- HgGa4As4S (R3m): HSE06 + SOC intrinsic thermopower at 600 K -629 uV/K, intrinsic thermopower at 900 K -437 uV/K
- SbScSe3 (R3m, No. 160): HSE06 + SOC intrinsic thermopower at 900 K 126 uV/K
- Ga2SeS2 (Imm2): r2SCAN + SOC (remark: The undoped crystal's own electrons and holes change the coefficient by 10 μV/K or more up to 10¹⁸ per cm³ at 900 K, and the second set's often at heavier doping and lower temperature too. Those values hang on the gap, and on giving electrons and holes the same relaxation time. r2SCAN usually makes a gap too narrow. HSE06 gives these bands a gap of 1.66 eV) intrinsic thermopower at 600 K -487 uV/K, intrinsic thermopower at 900 K -317 uV/K
- CuOSeY (P4/nmm, No. 129): r2SCAN + SOC thermopower S (undoped, a direction, 900 K) -536 uV/K, intrinsic c-axis thermopower at 900 K -868 uV/K